crystal & symmetry & system & expt. & functional & remark & result \\
\hline
NbFeRhIr & I-4m2, no. 119 & - & - & r2SCAN+SOC & - & Fe orbital magnetic moment (spin quantization axis along c) 0.064 Bohr magnetons; m_L(Fe) with spins along the a direction 0.054 Bohr magnetons \\
PtAu2Zn & P4/mmm, no. 123 & Ni_Au, 1/16 substitution & - & hybrid DFT (HSE06) & - & near-Fermi-level density of states (DOS, window half-width ≈ 0.4 eV) 0.160 states/eV per atom \\
cubic potassium niobate & - & - & - & vdW-DF-C09 & - & calculated lowest direct bandgap 2.096 eV \\
CsV(SO4)2 & P-3, no. 147 & - & - & r2SCAN+U & - & vibrational Helmholtz energy A_vib at 50 K 90 meV per atom; vibrational Helmholtz energy A_vib at 100 K 87 meV per atom; vibrational Helmholtz energy A_vib at 200 K 77 meV per atom; vibrational Helmholtz energy A_vib at 298 K 60 meV per atom; vibrational Helmholtz energy A_vib at 600 K -24 meV per atom; vibrational Helmholtz energy A_vib at 1000 K -186 meV per atom \\
LiEuCu2F8 & I422, no. 97 & - & - & r2SCAN+U & - & saturation magnetic polarisation J_s 0.65 T \\
BaNbO3(100) [Pm-3m] on SiC2N4(100) [Pn-3m] & - & - & - & r2SCAN+rVV10 & - & minimum distance across the interface d_min 2.07 Å \\
Ca3SiO & Imma, no. 74 & - & - & DFT (r2SCAN) & - & electron Fröhlich parameter α_e 0.267; conduction-band polaron binding energy 9.6 meV; electron polaron mass 0.12 m₀; hole Fröhlich parameter α_h 0.296; E_b (hole polaron) 11 meV; hole-polaron mass m_pol 0.14 m₀ \\
Tl6MgCl8 & Fm-3m, no. 225 & - & - & r2SCAN+rVV10 & - & average volume of thallium atoms by Bader partitioning 32.1 Å^3; average volume of magnesium atoms by Bader partitioning 5.7 Å^3; average volume of chlorine atoms by Bader partitioning 31.6 Å^3 \\
Pd2IrTe6 & P-31m, no. 162 & - & - & r2SCAN+rVV10 & - & E_exf per unit area 41.4 meV/Å²; per-atom exfoliation energy 193 meV per atom; single-layer electronic density of states at the Fermi energy 0.31 per eV per atom; single-layer work function Φ 5.04 eV; layer thickness between outermost atomic planes 2.91 Å \\
Zr3Os4Al(12-38) surface & R-3m, no. 166 & - & - & DFT (r2SCAN) & - & surface formation energy 2.8 J/m^2 \\
TaNTe & R-3m, no. 166 & - & - & r2SCAN+rVV10 & - & shear modulus G 28.4 GPa; Young's modulus of elasticity 74.3 GPa; Poisson's coefficient ν 0.31; ρ_calc 9.54 g/cm3; bulk modulus 47.2 GPa; A^U 4.7 \\
HfPd6Pt & P4/mmm & - & - & DFT (r2SCAN) & - & average interband ε₂ between 800 and 2500 nm 42 \\
Sc3Rh4Zn & R-3m, no. 166 & - & - & DFT (r2SCAN) & - & bulk modulus 157 GPa \\
LiCoPtS4 & Imma, no. 74 & - & - & DFT (r2SCAN) & - & electron DOS mass m_de 1.1 m₀; N_C (300 K) 3.1e+19 per cm³; energy separation to the next conduction band 0.00 eV; valence-band hole effective mass 3.0 m₀; density-of-states mass m_d* for holes 9.2 m₀; N_v at room temperature 6.9e+20 per cm³ \\
ZnBe2S3 & Fdd2 & Al on Zn's site, in the growth that favours it most & - & r2SCAN with HSE06 band edges & further charges may be stable & formation energy with the Fermi level at midgap -0.03 eV \\
aluminum arsenide (AlAs) & - & - & formation enthalpy = -27.8 kcal/mol (298 K) & DFT (r2SCAN) & - & formation energy per atom -0.6 eV per atom \\
calcium strontium orthosilicate (SrCaSiO4) & Cmcm, no. 63 & - & - & DFT (r2SCAN) & - & Hill shear modulus 95.10 GPa; Hill Young's modulus E_H 236.3 GPa; Poisson's ratio from the Hill-averaged bulk and shear moduli 0.242; v_L (polycrystal) 7.810 km/s; aggregate shear-wave velocity V_S 4.554 km/s \\
RbZn4(BO3)3 & P2/c, no. 13 & electrons & - & HSE06+SOC & - & Seebeck coefficient at room temperature and a carrier concentration of 1e+18 cm⁻³ -397 uV/K; Seebeck coefficient at room temperature and a carrier concentration of 1e+19 cm⁻³ -207 uV/K; Seebeck coefficient at room temperature and a carrier concentration of 1e+20 cm⁻³ -67 uV/K \\
CsKIn2Cl4 & P2/m & - & - & r2SCAN+rVV10 & - & average Bader charge of Cs 0.84 e; average Bader charge of K 0.86 e; average Bader charge of In 0.78 e; average Bader charge of Cl -0.81 e \\
Y6AuP2Se3 & C2/m & - & - & DFT (r2SCAN) & - & small-sphere absorption in water over the 400–700 nm range 19 μm²/μm³; small-sphere absorption in water over the 700–1350 nm range 14 μm²/μm³ \\
CsRb2IrF6 & Pmmn, no. 59 & - & - & DFT (r2SCAN) & - & n(Cs 5p) per atom summed over filled states 5.9; VBM-referenced center of mass of the occupied Cs 5p partial DOS -8.21 eV; n(Rb 4p) per atom summed over filled states 6.0; VBM-referenced center of mass of the occupied Rb 4p partial DOS -10.67 eV; n(Ir 5d) per atom summed over filled states 7.0; VBM-referenced center of mass of the occupied Ir 5d partial DOS -1.78 eV \\
Mo0.75W0.25Se2 on ZrSe2 & - & - & - & r2SCAN+rVV10 with HSE06 band edges & - & band offset CBM(Mo0.75W0.25Se2) − CBM(ZrSe2) 1.10 eV \\
BePb4SSe4 & R3m & - & - & MACE-MPA-0 (machine-learned potential) & - & V/N 33 Å^3/atom \\
Sr4CeTh3P8 & R-3m, no. 166 & - & - & r2SCAN+rVV10 & - & zz component of the Th electric-field-gradient tensor in its principal axis system 9.41 ×10²¹ V/m²; thorium electric field gradient (EFG) asymmetry parameter 0.05; magnitude of e²qQ/h at the Th site 708 MHz; highest pure quadrupole resonance frequency of thorium 212 MHz \\
dititanium carbide (Ti2C) & R-3m, no. 166 & (10-11) facet, Ti-terminated, with C beneath & - & DFT (r2SCAN) & - & E_vac − E_F 3.1 eV \\
Ag2MgAsS4 & I-4, no. 82 & - & - & DFT (r2SCAN) & - & ρ_calc 3.97 g/cm3 \\
Bi3ScS3Te3 & Pm, no. 6 & - & - & rVV10 & - & V/N 30 Å^3/atom \\
Sr4P2Se & Fd-3m & - & - & r2SCAN+rVV10 & - & effective mass of electrons 0.43 m₀ \\
ZnC4H2O4·2H2O & P21/c & - & - & a fit to the RPA's screening (on r2SCAN's bands) & - & inverse screening radius 1.37 Å⁻¹ \\
Cu2ZnGaSi2P3S3(061) surface & P2, no. 3 & - & - & r2SCAN+rVV10 & may be polar & surface formation energy 1.0 J/m^2 \\
V5Ir & Cmmm, no. 65 & - & - & DFT (r2SCAN) & - & frequency of the lowest Γ-point optical mode (negative values denote imaginary frequencies) 144.6 1/cm \\
B4AsP3 & P-43m, no. 215 & - & - & GFN1-xTB (tight binding) & - & harmonic average of the effective mass of holes over crystal directions 0.224 m₀; Hill shear modulus 132.9 GPa; Hill Young's modulus E_H 311.8 GPa; maximum zone-centre vibrational frequency of the computational cell 761.1 1/cm; mixing enthalpy with respect to F-43m BP and F-43m BAs 16.44 meV per atom; Poisson's ratio from the Hill-averaged bulk and shear moduli 0.173 \\